Im-3m Na(110) on P6/mmm AlB2(10-12), fit 4 by r²SCAN+rVV10 => work per unit area to separate the interface into two free surfaces 1.53 J m⁻², shortest nearest-neighbour distance across the interface 2.67 Å, Φ(Na) − Φ(AlB$_{2}$) -2.02 eV
cubic ZnSe (100) on a rhombohedral CaCN$_{2}$ (01-12) substrate by r²SCAN+rVV10 => work per unit area to separate the interface into two free surfaces 0.708 J m⁻², shortest nearest-neighbour distance across the interface 2.08 Å, interfacial dipole 1.55 eV
Fm-3m SrO(100) on C2/m AlNbO4(20-1), fit 2 by r²SCAN+rVV10 => work per unit area to separate the interface into two free surfaces 1.31 J m⁻², shortest nearest-neighbour distance across the interface 1.96 Å, interfacial dipole -1.35 eV
bcc Ta (110) on a WC-type MoP (0001) substrate, lattice match 2 by r²SCAN+rVV10 => work per unit area to separate the interface into two free surfaces 5.45 J m⁻², shortest nearest-neighbour distance across the interface 2.55 Å, Φ(Ta) − Φ(MoP) 0.722 eV